DFT-r2SCAN predicts that Ba2PuO3 (Cmc21) has an unsigned on-site spin magnetic moment (Pu, w/ SOC) of 4.07 Bohr magnetons.

DFT-HSE06 gives Ag on Hf's site in amorphous HfSiO4 (mean over sites) (remark: this method failed its lab check; a learned potential made the glass) a transition level ε(0/-) measured from the VBM of 1.53 eV, a transition level ε(0/-) measured down from the CBM of 4.41 eV, a transition level ε(-/2-) measured from the VBM of 2.01 eV, a transition level ε(-/2-) measured down from the CBM of 3.93 eV, a transition level ε(2-/3-) measured from the VBM of 2.27 eV and a transition level ε(2-/3-) measured down from the CBM of 3.67 eV.

DFT-r2SCAN gives a (120)-oriented surface of Ag2MgGeS4 (Pmn21) (AgS-terminated, with Mg, S and S beneath, from the bulk band edges) a surface electron affinity (EA) of 4.17 eV.

SevenNet-0 (machine-learned potential) gives Ti2IrB2 (P4/mbm) (remark: doubtful: it relaxed to a cell whose proportions differ from the given one's by over 8%) an E_f of -0.90 eV atom⁻¹.

r2SCAN+rVV10 gives C7H6ClNO4S (P-1) an electron DOS effective mass of 11 m₀, an effective density of states in the conduction band at 300 K of 8.6e+20 cm^-3, an energy separation to the next conduction band of 0.10 eV, a hole mass of 12 m₀, a hole density-of-states effective mass of 7.6 m₀ and a valence-band effective DOS at 300 K of 5.3e+20 cm^-3.

DFT-r2SCAN predicts that Hg4CdSeTe4 (R3m) (+3.6% shear strain between [11-20] and [0001]) has a lowest q = 0 optical phonon frequency ν_opt (minus sign if imaginary) of 14.59 1/cm.

DFT (LDA) predicts that PtAgCuAl (Pmmm) (remark: without LO-TO splitting) has a highest optical phonon frequency at Γ of 276 1/cm.

r2SCAN with spin–orbit coupling predicts that Ni8RuS8 (Fm-3m) has a spin magnetisation of 0.09 T.

r2SCAN+D4 predicts that B3N2As (Fmm2) has a calculated energy gap of 0.00 eV.

DFT-PBEsol gives MoPt2 (Immm) (+0.8% equibiaxial strain in (100)) a lowest q = 0 optical phonon frequency ν_opt (minus sign if imaginary) of 107.6 1/cm.

DFT-HSE06 gives BaPbCl4 (P4/mmm) a calculated energy gap of 4.28 eV.

Boltzmann equation in the hybrid HSE06 predicts that spinel ZnIn2O4 (Fd-3m) (temperature: 300) has an average lattice thermal conductivity at 300 K from the Boltzmann transport equation (HSE06) of 17.09 W/(m·K), a lowest principal lattice thermal conductivity (LTC) at 300 K from an HSE06 phonon BTE calculation of 17.09 W/(m·K), a κ_L,max/κ_L,min at 300 K (HSE06, BTE) of 1.00, an average phonon linewidth as a percentage of frequency at 300 K from a BTE calculation at the HSE06 level of 1.61 % and a coherence fraction κ_C/κ_L at 300 K (HSE06, BTE) of 2.57 %.

r2SCAN shifted to the HSE06 gap with spin–orbit coupling predicts that Rb3At2Br (Immm) has a long-wavelength index of refraction of 1.75, an ion-clamped dielectric constant of 3.07, a 589 nm refractive index of 1.81, a Δn(λ → ∞) of 0.004, a birefringence (λ = 589 nm) of 0.005 and an Abbe value of 18.

DFT-r2SCAN predicts that Fe2Al13 (P-1) has an elastic tensor component C44 of 57.3 GPa, an elastic tensor component C55 of 66.1 GPa, an elastic tensor component C66 of 62.8 GPa, an elastic tensor component C14 of -5.5 GPa, an elastic tensor component C15 of -3.4 GPa and an elastic tensor component C16 of -4.0 GPa.

rev-vdW-DF2 gives NOCl (P21/c) a calculated density of 1.89 g/cm³ and a decomposition energy (negative if stable) of 118 meV/atom.

DFT-r2SCAN predicts that CrRuIr2 (P4/mmm) has a net spin moment of 0.22 μ_B/atom.

DFT-HSE06 gives K4MnMo3O12 (P-1) a calculated minimum vertical gap between the valence and conduction bands of 3.92 eV.

r2SCAN+rVV10 gives Ba2SrCaSb2O (Immm) a constant-volume specific heat (Cv, 298 K) of 0.253 kJ/(kg K).

DFT-r2SCAN predicts that CaTe3O8 (C2/c) has a bulk elastic modulus of 66 GPa.

DFT-r2SCAN gives CrFe7Al4 (P-3m1) a max. atomic-sphere spin moment m_s of 2.61 Bohr magnetons.

DFT-r2SCAN gives Mn3Co3Si2 (Pn-3m) a modulus of rigidity (G) of 125 GPa and a Young's modulus (Y) of 309 GPa.

SCAN gives Co2Si (Fm-3m) (remark: doubtful) a net spin moment of 0.00 μ_B/atom.

DFT-r2SCAN gives Tb2Ti2O7 (Fd-3m) an ω_max of 807 1/cm, a mean vibrational frequency of 339 1/cm, a Debye temp. (from avg. phonon frequency) of 650 K, a largest phonon band gap of 88 1/cm, a vibrational energy at 0 K of 63.0 meV/atom and a constant-volume specific heat (Cv, 298 K) of 0.407 kJ/(kg K).

r2SCAN+rVV10 with HSE06 band edges gives tetragonal CoSn2(110) on top of tetragonal InGaSb2(001) [zincblende (100)] (remark: this method failed a lab check: a barrier's change between two metals on one substrate) an E_c − E_F at the interface of 0.15 eV and an E_F − E_v at the interface of -0.04 eV.